Computed values

Compound; Symmetry; Functional; Result
Cu1 Pt1 Rh1 Zr1; Pmmm; r²SCAN; "unscreened free-carrier plasma energy ħω_p 3.02 eV; smallest eigenvalue of the unscreened plasma frequency tensor 2.91 eV; lowest plasmon energy ħω_pl 13.49 eV; solar absorptance α_s (opaque) 43 %; luminous transmittance of a 10 nm thick film 9 %; hyperbolic spectral bandwidth Δ(ħω) 0.00 eV"
As4 Li7 V1; C2/c; r²SCAN; "zz component of the V electric-field-gradient tensor in its principal axis system 0.35 ×10²¹ V/m²; EFG asymmetry (V) 0.42; size of the V NMR quadrupolar coupling C_Q 0.439 MHz; position of the highest-frequency peak in the vanadium NQR spectrum 0.092 MHz"